Simulation summary

ordered In0.5Ga1.5O3 in #2, point defect F_{O}, Wyckoff position 2i (0.24, 0.32, 0.4), at the chemical potential limit that most favours the defect by r2SCAN with HSE06 band edges (remark: further charges may be stable) => defect formation energy at mid-gap -0.94 eV
ZnSr2P2 in #72, point defect v_{Zn}, optimal growth conditions for forming the defect by r2SCAN+rVV10 with HSE06 band edges => defect formation energy at mid-gap 0.44 eV
Sn2CdBeAs4 in #82, point defect Sn_{Be}, optimal growth conditions for forming the defect by r2SCAN+rVV10 with HSE06 band edges (remark: further charges may be stable) => defect formation energy at mid-gap 0.63 eV
α-Ga4GeO8 in #12, point defect Pr_{Ga}, Wyckoff position 4i (0.46, 0, 0.28), at the chemical potential limit that most favours the defect by r2SCAN with HSE06 band edges => defect formation energy at mid-gap 1.63 eV
ScAgP2Se6 in #163, point defect O_{Se}, optimal growth conditions for forming the defect by r2SCAN+rVV10 with HSE06 band edges => defect formation energy at mid-gap 0.74 eV
ZnCd2Se3 in #44, point defect Fe_{Zn}, optimal growth conditions for forming the defect by r2SCAN+rVV10 with HSE06 band edges => defect formation energy at mid-gap 0.36 eV
B2AsP in P-4m2, P on B's site, in the growth that favours it most by r2SCAN with HSE06 band edges => defect formation energy at mid-gap 3.85 eV
SnMgN2 in #122, point defect Pr_{Mg}, Δμ from equilibrium with the host's decomposition products by r2SCAN with HSE06 band edges => defect formation energy at mid-gap 0.57 eV